Computed values

compound  symmetry  functional  result
NaCaAs  No. 129  rev-vdW-DF2  net magnetic moment 0.00 μB per formula unit
LiMg3Ti7PO16  P1  r2SCAN+U  net moment m per formula unit 0.00 Bohr magnetons
Cu₂HgSnSe₃S  No. 8  r2SCAN+rVV10  total magnetic moment 0.00 μB per formula unit
Ba8GeMo7O32  P2  r2SCAN+U  total spin moment 2.00 μB/formula unit